Calculated properties

Rb2BeCo2S4 [P42/nnm]
functional: r2SCAN
largest altermagnetic splitting: 0.25 eV
mean altermagnetic splitting: 0.081 eV
lead of the best altermagnetic order over the best other: 0.4 meV per magnetic atom

SrMgMn₃Te₅ [C222₁]
functional: r2SCAN
largest altermagnetic splitting: 0.39 eV
mean altermagnetic splitting: 0.071 eV
lead of the best altermagnetic order over the best other: 4.7 meV per magnetic atom